Calculated properties

Compound, Symmetry, Functional, Spin contribution to the V magnetic moment [μ_B]
Sr2(VO)3(SeO3)5, Pnma, r2SCAN+rVV10, 0.70